{"formula": "Ga7P2As3Sb2", "sg": "R3m, no. 160", "xc": "PET-MAD-S 1.6 (machine-learned potential)", "volume [Å³ per atom]": 23.7}
{"formula": "Cs2Sn2Te2Se", "sg": "C2/m, no. 12", "xc": "r2SCAN+rVV10", "volume [Å³ per atom]": 39.3}